DFT results

Q: What does r2SCAN+rVV10 give for the LiO(11$\bar{2}$0)/CaF$_2$(110) interface?
A: The W$_{sep}$ is 1.05 J/m^2, the shortest nearest-neighbor distance across the interface is 1.83 Å and the interface dipole (ID) is 0.199 eV.

Task: estimate the r2SCAN with HSE06's shift result for In$_{0.76}$Ge$_{0.24}$O$_x$ glass (remark: a learned potential made the glass).
Answer: n at 633 nm 2.050

Task: estimate the PBEsol+U result for the lanthanum vanadium oxide La$_5$V$_2$O$_{12}$ (C2).
Answer: static dielectric constant 22.6

Q: What does r²SCAN give for the Rh-Ir compound RhIr$_5$ (Cmmm)?
A: The reflectance (λ = 450 nm) is 77 %, the reflectance (λ = 550 nm) is 75 %, the reflectance (λ = 633 nm) is 75 % and the reflectance (λ = 650 nm) is 75 %.

Q: What does r²SCAN give for the La-Zn-Ga compound La$_2$ZnGa$_3$ (Fmmm)?
A: The La 5d contribution to N(E$_F$) in states per eV per La atom is 0.93, the La 4f contribution to N(E$_F$) in states per eV per La atom is 0.065, the Zn 3d contribution to N(E$_F$) in states per eV per Zn atom is 0.014, the Ga 4s contribution to N(E$_F$) in states per eV per Ga atom is 0.010 and the Ga 4p contribution to N(E$_F$) in states per eV per Ga atom is 0.35.

Q: What does r²SCAN give for the (10$\bar{1}$0) surface of Ni-Ga-Al compound Ni$_3$Ga$_2$Al (P$\bar{3}$m1) (10.5 Å thick film)?
A: The E$_{vac}$ − E$_F$ is 4.77 eV.

Task: estimate the GGA-PBEsol result for Mg4Ta2O9 (P63/m).
Answer: lowest q = 0 optical phonon frequency ν$_{opt}$ (minus sign if imaginary) -141.5 cm^-1, orientationally averaged electronic relative permittivity ε$_r$,∞ 3.761, direction-averaged n(0) 1.939 and birefringence Δn (n$_e$ − n$_o$) -0.131

Q: What does r2SCAN+U, with PBEsol+U's ε∞ give for the beryllium chromium oxide Be$_{15}$CrO$_{16}$ (P$\bar{4}$m2)?
A: The static dielectric constant is 7.4.

Task: estimate the HSE06+SOC result for holes in Ga4As3N (P-43m).
Answer: Seebeck coefficient S at T = 600 K and doping concentration 1e+18 cm⁻³ -9 μV/K, Seebeck coefficient S at T = 600 K and doping concentration 1e+19 cm⁻³ 18 μV/K, Seebeck coefficient S at T = 600 K and doping concentration 1e+20 cm⁻³ 152 μV/K and Seebeck coefficient S at T = 600 K and doping concentration 1e+21 cm⁻³ 115 μV/K

Q: What does DD-RSH-CAM give for the scandium self-interstitial in barium scandium oxide Ba$_3$Sc$_4$O$_9$ (R$\bar{3}$m)?
A: The triple donor level (3+/2+) above E$_v$ is 4.95 eV and the triple donor level (3+/2+) below E$_c$ is 1.15 eV.

Q: What does r²SCAN give for the Sr-Al compound Sr$_3$Al$_5$ (P6$_3$/mmc)?
A: The theoretical band gap is 0.00 eV.

Q: What does r²SCAN give for the sodium rhenium oxide Na$_5$ReO$_6$ (C2/m) (temperature: 300 K)?
A: The cubic force at classical thermal amplitudes (% of harmonic) is 21, the percentage of the inverse lifetime of heat-carrying phonons due to four-phonon collisions is 20 and the percentage of lattice thermal conductivity from wave-like tunnelling is 11.

Task: estimate the r²SCAN result for the Mg-Hf compound Mg$_5$Hf (P4/mmm).
Answer: volume-normalized absorption cross section of a small nanosphere in water (400–700 nm) 8.8 μm²/μm³ and volume-normalized absorption cross section of a small nanosphere in water (700–1350 nm) 2.5 μm²/μm³

Q: What does LDA give for NiCuTe (F-43m) (-2% biaxial strain in the (001) plane)?
A: The lowest q = 0 optical phonon frequency ν$_{opt}$ (minus sign if imaginary) is 114.1 cm^-1.

Task: estimate the r2SCAN+U result for MnHP$_2$O$_7$ (manganese(III) hydrogen diphosphate) (P2$_1$/c).
Answer: average Mn Bader charge 1.97 e, average H Bader charge 0.68 e, average P Bader charge 3.90 e and average O Bader charge -1.49 e

Task: estimate the r²SCAN result for C2 I1 La1 O6 (C2/c).
Answer: average electron effective mass 6.10 m₀